Calculated properties

When electrons in tetragonal Lu2Ge2O7 is calculated with HSE06 with spin–orbit coupling, the Seebeck coefficient at 300 K (doping 1e+18 per cm³) is -378 μV/K, the Seebeck coefficient at 300 K (doping 1e+19 per cm³) is -190 μV/K and the Seebeck coefficient at 300 K (doping 1e+20 per cm³) is -57 μV/K. When electrons in BaPdAs2 (Cmcm) is calculated with r2SCAN with spin–orbit coupling (remark: The undoped crystal's own electrons and holes change the coefficient by 10 μV/K or more up to 10²¹ per cm³ at 300 K, up to 10²¹ at 600 K and up to 10²¹ at 900 K, and the second set's often at heavier doping and lower temperature too. Those values, of which some even have their sign reversed, hang on the overlap, and on giving electrons and holes the same relaxation time. r2SCAN can close a real gap), the Seebeck coefficient at 300 K (doping 1e+21 per cm³) is -1 μV/K. We ran r2SCAN with spin–orbit coupling on holes in Sr2(CN2)F2 (P-3m1) (remark: The holes are so heavy that they may hop rather than move in bands, which the calculation assumes) and found that its Seebeck coefficient at 300 K (doping 1e+18 per cm³) is 861 μV/K, its Seebeck coefficient at 300 K (doping 1e+19 per cm³) is 662 μV/K, its Seebeck coefficient at 300 K (doping 1e+20 per cm³) is 464 μV/K and its Seebeck coefficient at 300 K (doping 1e+21 per cm³) is 267 μV/K. We ran HSE06 with spin–orbit coupling on holes in KBe2B3O7 (C2/c) and found that its Seebeck coefficient at 300 K (doping 1e+18 per cm³) is 715 μV/K, its Seebeck coefficient at 300 K (doping 1e+19 per cm³) is 517 μV/K, its Seebeck coefficient at 300 K (doping 1e+20 per cm³) is 321 μV/K and its Seebeck coefficient at 300 K (doping 1e+21 per cm³) is 141 μV/K. We ran HSE06 with spin–orbit coupling on holes in CaSnF6 (#225) (remark: The holes are so heavy that they may hop rather than move in bands, which the calculation assumes) and found that its Seebeck coefficient at 300 K (doping 1e+18 per cm³) is 830 μV/K, its Seebeck coefficient at 300 K (doping 1e+19 per cm³) is 632 μV/K, its Seebeck coefficient at 300 K (doping 1e+20 per cm³) is 433 μV/K and its Seebeck coefficient at 300 K (doping 1e+21 per cm³) is 234 μV/K. We ran HSE06 with spin–orbit coupling on holes in BaMo2O4(PO4)2 (P21/c) (remark: The holes are so heavy that they may hop rather than move in bands, which the calculation assumes) and found that its Seebeck coefficient at 300 K (doping 1e+18 per cm³) is 772 μV/K, its Seebeck coefficient at 300 K (doping 1e+19 per cm³) is 573 μV/K, its Seebeck coefficient at 300 K (doping 1e+20 per cm³) is 375 μV/K and its Seebeck coefficient at 300 K (doping 1e+21 per cm³) is 176 μV/K. We ran HSE06 with spin–orbit coupling on electrons in ZnH2C4O4 (C2/c) and found that its Seebeck coefficient at 300 K (doping 1e+18 per cm³) is -708 μV/K, its Seebeck coefficient at 300 K (doping 1e+19 per cm³) is -510 μV/K, its Seebeck coefficient at 300 K (doping 1e+20 per cm³) is -312 μV/K and its Seebeck coefficient at 300 K (doping 1e+21 per cm³) is -117 μV/K. When electrons in ZnSnO2 (#12) is calculated with HSE06 with spin–orbit coupling, the Seebeck coefficient at 300 K (doping 1e+18 per cm³) is -473 μV/K, the Seebeck coefficient at 300 K (doping 1e+19 per cm³) is -278 μV/K and the Seebeck coefficient at 300 K (doping 1e+20 per cm³) is -106 μV/K. We ran r2SCAN with spin–orbit coupling on holes in Sn(PO4)F (#62) and found that its Seebeck coefficient at 300 K (doping 1e+18 per cm³) is 760 μV/K, its Seebeck coefficient at 300 K (doping 1e+19 per cm³) is 562 μV/K, its Seebeck coefficient at 300 K (doping 1e+20 per cm³) is 363 μV/K and its Seebeck coefficient at 300 K (doping 1e+21 per cm³) is 164 μV/K. When electrons in KAl(CO3)(OH)2 (#63) is calculated with r2SCAN with spin–orbit coupling, the Seebeck coefficient at 300 K (doping 1e+18 per cm³) is -432 μV/K, the Seebeck coefficient at 300 K (doping 1e+19 per cm³) is -239 μV/K, the Seebeck coefficient at 300 K (doping 1e+20 per cm³) is -85 μV/K and the Seebeck coefficient at 300 K (doping 1e+21 per cm³) is -49 μV/K. We ran HSE06 with spin–orbit coupling on holes in Na2Si2O5 (#14) (remark: The holes are so heavy that they may hop rather than move in bands, which the calculation assumes) and found that its Seebeck coefficient at 300 K (doping 1e+18 per cm³) is 794 μV/K, its Seebeck coefficient at 300 K (doping 1e+19 per cm³) is 595 μV/K, its Seebeck coefficient at 300 K (doping 1e+20 per cm³) is 396 μV/K and its Seebeck coefficient at 300 K (doping 1e+21 per cm³) is 194 μV/K. We ran HSE06 with spin–orbit coupling on electrons in Ca6ZrS8 (#225) and found that its Seebeck coefficient at 300 K (doping 1e+18 per cm³) is -556 μV/K, its Seebeck coefficient at 300 K (doping 1e+19 per cm³) is -360 μV/K, its Seebeck coefficient at 300 K (doping 1e+20 per cm³) is -178 μV/K and its Seebeck coefficient at 300 K (doping 1e+21 per cm³) is -55 μV/K. When holes in chalcopyrite BeSnAs2 (#122) is calculated with r2SCAN with spin–orbit coupling (remark: The undoped crystal's own electrons and holes change the coefficient by 10 μV/K or more up to 10¹⁸ per cm³ at 900 K, and the second set's often at heavier doping and lower temperature too. Those values hang on the gap, and on giving electrons and holes the same relaxation time. r2SCAN usually makes a gap too narrow. HSE06 gives these bands a gap of 1.22 eV), the Seebeck coefficient at 300 K (doping 1e+18 per cm³) is 392 μV/K, the Seebeck coefficient at 300 K (doping 1e+19 per cm³) is 222 μV/K, the Seebeck coefficient at 300 K (doping 1e+20 per cm³) is 96 μV/K and the Seebeck coefficient at 300 K (doping 1e+21 per cm³) is 37 μV/K. We ran r2SCAN with spin–orbit coupling on holes in Ca2MgWN4 (#31) and found that its Seebeck coefficient at 300 K (doping 1e+18 per cm³) is 629 μV/K, its Seebeck coefficient at 300 K (doping 1e+19 per cm³) is 431 μV/K, its Seebeck coefficient at 300 K (doping 1e+20 per cm³) is 238 μV/K and its Seebeck coefficient at 300 K (doping 1e+21 per cm³) is 83 μV/K. We ran HSE06 with spin–orbit coupling on holes in Mg6CdZnO8 (#123) and found that its Seebeck coefficient at 300 K (doping 1e+18 per cm³) is 511 μV/K, its Seebeck coefficient at 300 K (doping 1e+19 per cm³) is 313 μV/K, its Seebeck coefficient at 300 K (doping 1e+20 per cm³) is 119 μV/K and its Seebeck coefficient at 300 K (doping 1e+21 per cm³) is 16 μV/K. We ran HSE06 with spin–orbit coupling on holes in KSCN (Pbcm) and found that its Seebeck coefficient at 300 K (doping 1e+18 per cm³) is 627 μV/K, its Seebeck coefficient at 300 K (doping 1e+19 per cm³) is 429 μV/K, its Seebeck coefficient at 300 K (doping 1e+20 per cm³) is 236 μV/K and its Seebeck coefficient at 300 K (doping 1e+21 per cm³) is 76 μV/K.